Computed values

Task: estimate the DFT-r2SCAN result for Sc6Rh2Sn (Immm).
Answer: calculated SOC-corrected band gap 0.00 eV

Q: What does r2SCAN+rVV10 give for Cs3GaSe3 (P21/c)?
A: The minimum Ga–Se interatomic distance is 2.38 Å and the minimum Cs–Se interatomic distance is 3.44 Å.